DFT results

[r²SCAN+rVV10] K2TcBrCl5 (I4mm): distance to the next valence band of its spin = 0.12 eV
[EAM (force field)] Zr-Ag compound ZrAg₄ (C2/m, no. 12): bulk modulus = 95 GPa
[r²SCAN+U shifted to the HSE06 gap] Fe₅O₈ (iron oxide) (C2/m, no. 12): computed onset above band gap = 0.25 eV, onset of direct absorption at 10 per μm = 3.39 eV, direct absorption at 589 nm = 2.0 per μm, efficiency of an ideal solar cell 0.5 μm thick by direct absorption = 22.1 %
[r²SCAN+rVV10] amorphous Sn76Mg18Ga6 oxide (remark: a learned potential made the glass; this method failed its lab check; its conductivities tend to be low): Allen-Feldman thermal conductivity at 300 K = 0.831 W/(m K), thermal diffusivity at 300 K = 0.334 mm²/s
[r²SCAN] Zr-Ni-Al compound ZrNi₂Al₃ (P6/mmm, no. 191): colour CIELAB (L*) = 76, colour CIELAB (a*) = 1, colour CIELAB (b*) = 4, colour CIELAB (C*) = 4
[r²SCAN with HSE06 band edges] AgSO3F (P21), O on F's site, site 2a at 0.26 0.12 0.53, in the growth that favours it most (remark: further charges may be stable): formation energy with Fermi level at valence band top (charge 0) = -0.03 eV, formation energy with Fermi level at valence band top (charge -1) = 1.95 eV
[r²SCAN] Sr-Rh-Pd-Al compound Sr₂RhPdAl₄ (Amm2, no. 38): states at the Fermi level = 0.44 per eV per atom
[PBEsol] FeNi3 (I4/mmm): energy of formation = -0.07 eV/atom